Calculated properties

Q: What does HSE give for As1 K2 Li1 (R3m) (lattice parameters set to K2LiSb values)?
A: The computed band gap is 0.85 eV.

Task: estimate the LDA result for CaPtGe (P63/mmc).
Answer: computed band gap 0.00 eV

Q: What does SOGGA give for the Mg1 Na6 Sn2 (010) surface (C2/m) (slab thickness = 10.9 Å)?
A: The computed band gap is 0.00 eV.

Q: What does HSE give for a statistically disordered mixed crystal of Cu2ZnGeS3.583Se0.417 (I-42m)?
A: The computed band gap is 1.54 eV.

Q: What does HSE give for Ag1 Cd1 F4 Na1 (Imma)?
A: The computed band gap is 3.57 eV.

Measurements on unstrained LiNbO3 (trigonal, R3c) find a band gap of 4.2 eV (single crystal).
Q: What does r2SCANh give for LiNbO3 (R-3c) (on the lattice of LiUO3)?
A: The computed band gap is 2.90 eV.

Task: estimate the r²SCAN result for Au3 Si1 Sr3 (C2/m).
Answer: computed band gap 0.00 eV

Task: estimate the r²SCAN result for the Cu3 Ni2 Pt1 (11-20) surface (P3m1) (slab thickness = 5.2 Å).
Answer: computed band gap 0.00 eV

Task: estimate the r²SCAN result for C1 O1 Zr2 (C2/c).
Answer: computed band gap 0.00 eV

Task: estimate the rev-vdW-DF2 result for TiSn2Pt2S10 (P3m1) (on the lattice of TiSn2Pt2Se10) (remark: doubtful: the gap is so narrow that the bands may be crossed or inverted).
Answer: computed band gap 0.10 eV

Task: estimate the GLLB-SC result for Ba2 Hf1 S1 Se1 Te2 (Immm) (biaxial ε∥ = -0.8%, (010) plane).
Answer: computed band gap 0.88 eV

Q: What does HSE give for As2 Ca1 Cu2 Eu1 (P-3m1)?
A: The computed band gap is 0.00 eV.

Q: What does HSE give for BaCaSnO4 (Cmc21) (on the lattice of BaSrSnO4)?
A: The computed band gap is 4.05 eV.

Task: estimate the r2SCAN+rVV10 result for Fe2 Ge1 Hf1 (Fm-3m).
Answer: computed band gap 0.51 eV

Q: What does HSE give for La1 Na1 O8 Tc2 (I-4)?
A: The computed band gap is 1.46 eV.

Q: What does r2SCAN+rVV10 give for Al1 In1 O4 Sn1 (P21/c)?
A: The computed band gap is 2.72 eV.

Q: What does HSE give for Al1 Te2 Tl1 (C2/m)?
A: The computed band gap is 1.22 eV.

Q: What does HSE give for C5H7Br2ClN2O (P21/c)?
A: The computed band gap is 3.36 eV.

Task: estimate the HSE result for Li2GaAlSi2O8·2H2O (P21).
Answer: computed band gap 6.41 eV

Task: estimate the HSE result for Li2 P2 U1 (P-3m1).
Answer: computed band gap 0.59 eV

Q: What does r²SCAN give for H6 Ir1 Li1 Mg1 (P-31c)?
A: The computed band gap is 3.73 eV.

Task: estimate the HSE result for BaO2 (Pnma).
Answer: computed band gap 5.12 eV

Q: What does HSE give for Ir1 O6 Pd2 (Pnnm)?
A: The computed band gap is 0.00 eV.

Q: What does HSE give for Ge2 La1 Mn2 N1 (Cmmm) (biaxial ε∥ = +2%, (001) plane)?
A: The computed band gap is 0.00 eV.